First-principles data

Task: estimate the MACE-MPA-0 (machine-learned potential) result for monoclinic TaSbO5 (space group No. 10).
Answer: cell volume 199.3 Å³, number of formula units Z 2 and volume per atom 14.24 Å³